Simulation summary

CaCr2Si2O8 (space group P-3c1, trigonal) by PBE+U → unit cell volume 366.9 Å³, number of formula units Z 2
Rb2CsKAg4S4 (space group C2/m, monoclinic) by SCAN+rVV10 → unit cell volume 638.9 Å³, number of formula units Z 2